## Ta10Nb (C2/m)
r2SCAN meta-GGA results
unscreened Drude plasma frequency ħω_p: 7.79 eV
minimum Drude plasma frequency over polarization directions: 7.43 eV
−Re(ε)/Im(ε) at a wavelength of 633 nm: 0.66
solar absorptance αs (opaque): 32 %
daylight transmission at 10 nm thickness: 45 %
average interband ε₂ between 800 and 2500 nm: 7.9